Formula & Symmetry & Case & Theory & Remark & Result \\
\hline
Zr2TiCo6Sn3 & Immm, No. 71 & - & PET-OMat-S (machine-learned potential) & - & Voigt–Reuss–Hill shear modulus 83.25 GPa; isotropic Young's modulus in the Voigt–Reuss–Hill (VRH) scheme 209.4 GPa; maximum zone-centre phonon frequency ω_max of the modelled cell 228.1 1/cm; energy of mixing ΔE_mix (reference states: ZrCo2Sn and TiCo2Sn, both in space group Fm-3m) 8.374 meV atom⁻¹; ν_H 0.258; v_L (polycrystal) 5.440 km/s \\
ordered Ta0.75Nb0.25 & Fm-3m, No. 225 & - & r2SCAN meta-GGA & - & unscreened free-carrier plasma energy ħω_p 8.83 eV; energy of the lowest-lying plasmon 22.01 eV; −ε_1/ε_2 at 633 nm 0.43; fraction of incident sunlight absorbed by an opaque specimen 32 %; fraction of daylight transmitted by a 10-nm-thick film 40 %; interband ε_2 averaged over 800–2500 nm 6.2 \\
TiAsPO6F2 & P3m1, No. 156 & - & r2SCAN+D3(BJ) & doubtful & effective mass of electrons 1.24 m_0 \\
orthorhombic CaF2 & - & - & DFT (PBEsol) & - & energy relative to the fluorite phase 41.83 meV atom⁻¹ \\
VPd14Al & P4/mmm, No. 123 & - & r2SCAN + spin-orbit coupling & - & vanadium orbital moment m_orb for S ∥ c 0.003 μB \\
LiMg4Os2H13 & P63/mmc, No. 194 & Sc substitutional on Mg, site 4f at 1/3 2/3 0.55, in equilibrium with the phases into which the crystal would decompose & r2SCAN with HSE06 band edges & further charges may be stable & defect formation energy ΔH_D,q (q = +1, E_F = E_V) -2.65 eV; defect formation energy ΔH_D,q (q = -1, E_F = E_V) 5.61 eV \\
Ba2Nb2O7 & Cmc21, No. 36 & - & r2SCAN meta-GGA & - & E above hull 10 meV atom⁻¹; cohesive energy E_c 6.52 eV atom⁻¹; mass per unit volume 5.76 g cm⁻³ \\
Y4RhSb & P21/m & - & r2SCAN meta-GGA & - & DOS at the Fermi level (SOC included) 0.80 per eV per atom \\
HfGeSe4 & I41/a & +1.2% uniaxial strain along [100] & r2SCAN meta-GGA & without LO-TO splitting & top zone-centre optical mode 250 1/cm \\
cubic Sc2O3 & Ia-3, No. 206 & defect pair of an Al substitutional on Sc and interstitial H & HSE06 hybrid DFT & Al_Sc–H_i(-1) is lower with its parts further apart & metastable (0/-1) charge transition level above the VBM 2.26 eV; metastable (0/-1) charge transition level below the CBM 3.43 eV \\
CsCuMn2Cl8 & P-3, No. 147 & - & r2SCAN+U+rVV10 & - & electron DOS mass m_de 4.8 m_0; effective density of states for electrons at T = 300 K 2.6e+20 cm^-3; separation between the lowest conduction band and the next one of the same spin 0.02 eV; separation between the spin-up and spin-down conduction band minima 3.87 eV; effective mass of holes 3.1 m_0; hole density-of-states effective mass 3.1 m_0 \\
CaGeAs & P4/nmm, No. 129 & - & r2SCAN meta-GGA & - & Ge quadrupolar coupling constant C_Q (absolute value) 68.8 MHz; highest-frequency Ge NQR line 11.5 MHz; As-site V_zz 15.8 ×10²¹ V/m²; As-site field-gradient asymmetry parameter 0.00; As quadrupolar coupling constant C_Q (absolute value) 119 MHz; highest-frequency As NQR line 59.3 MHz \\